Simulation summary

- Cu₃Ga (No. 221): r²SCAN volume of the unit cell 48.56 Å³, number of atoms in the cell 4
- ZrOS (No. 115): PET-MAD-S 1.6 (machine-learned potential) (remark: doubtful: it relaxed to a cell whose proportions differ from the given one's by over 8%) volume of the unit cell 121.8 Å³, number of formula units Z 2
- PdNi (No. 187): GGA-PBE volume of the unit cell 26.87 Å³, number of atoms in the cell 2
- NaCrSe₂ (No. 227): r²SCAN volume of the unit cell 1304 Å³, number of formula units Z 16
- Y₂Mn₂Cm₂O₅Te₂F₂ (No. 5): r²SCAN volume of the unit cell 1033 Å³, number of atoms in the cell 60, volume per atom 17.21 Å³
- TaTiSn₂Se₈ (No. 12): PET-OMat-S (machine-learned potential) volume of the unit cell (24 atoms) 635.9 Å³, volume per atom 26.50 Å³
- AuInTe2 (Ibam): r2SCAN+rVV10 volume of the unit cell 503.0 Å³, number of formula units Z 4
- Sn2SiS6 (C2/c): r2SCAN+rVV10 volume of the unit cell (Z = 4) 929.2 Å³
- Ag₂NiSn (No. 156): PET-OMat-S (machine-learned potential) volume of the unit cell (Z = 1) 72.29 Å³
- Fr₂HfCl₆ (No. 164): GGA-PBEsol volume of the unit cell (9 atoms) 278.6 Å³, volume per atom 30.95 Å³
- CoNi₃W₈ (No. 221): GGA-PBE volume of the unit cell (Z = 1) 193.0 Å³
- ZrTi₄NbN₆ (No. 156): GGA-PBEsol volume of the unit cell 118.9 Å³, number of atoms in the cell 12
- CaSnSe₂ (No. 123): r2SCAN+rVV10 volume of the unit cell 105.6 Å³, number of atoms in the cell 4
- CaZn₂P₂ (No. 164): GGA-PBEsol volume of the unit cell (Z = 1) 92.45 Å³
- Ag₂Ta₄O₁₁ (No. 167): HSE volume of the unit cell (hexagonal axes, Z = 6) 1235 Å³
- Pb₃SeTe₂ (No. 15): GGA-PBEsol volume of the unit cell (24 atoms) 761.7 Å³
- CsNaSe (No. 187): HSE volume of the unit cell 108.9 Å³, number of formula units Z 1
- LiZn₂AlSe₄ (No. 82): HSE volume of the unit cell 367.5 Å³, number of atoms in the cell 16, volume per atom 22.97 Å³
- Ge₅C₃ (No. 160): PET-OMAD-S (machine-learned potential) volume of the unit cell (hexagonal axes) 355.0 Å³, number of atoms in the cell 24
- HfTaN3 (Cmcm): B3LYP volume of the unit cell 225.8 Å³, number of formula units Z 4, volume per atom 11.29 Å³
- Zr2BiAs (R-3m): LDA volume of the unit cell (hexagonal axes, 12 atoms) 264.1 Å³
- CsAsO₃ (No. 33): r²SCAN volume of the unit cell 438.4 Å³, number of atoms in the cell 20, volume per atom 21.92 Å³
- CdZnS₂ (No. 160): PET-MAD-S 1.6+D3(BJ) (machine-learned potential) volume of the unit cell (hexagonal axes) 264.1 Å³, number of atoms in the cell 12, volume per atom 22.01 Å³
- Ga₃PAsN (No. 44): PET-OMAD-S (machine-learned potential) volume of the unit cell (12 atoms) 210.6 Å³
- Rb₂H₂Se (No. 15): r2SCAN+rVV10 volume of the unit cell 505.0 Å³, number of atoms in the cell 20
- BiInSb₂S₆ (No. 160): HSE06+D3(BJ) volume of the unit cell (hexagonal axes) 691.0 Å³, number of atoms in the cell 30
- Li₂PbSb₂O₇ (No. 139): MACE-MPA-0 (machine-learned potential) volume of the unit cell 297.8 Å³, number of atoms in the cell 24
- Fe₃Co (No. 123): r²SCAN volume of the unit cell 45.84 Å³, number of atoms in the cell 4
- TaAgPd (No. 40): SOGGA volume of the unit cell 189.3 Å³, number of formula units Z 4
- CrHf₃N₅ (No. 11): r²SCAN volume of the unit cell (18 atoms) 218.0 Å³, volume per atom 12.11 Å³
- 1:2 ordered perovskite Ba₃MgTa₂O₉: HSE06+D3 volume of the unit cell (15 atoms) 198.9 Å³
- Ga3Te2 (C2/m): LDA volume of the unit cell 236.0 Å³, number of atoms in the cell 10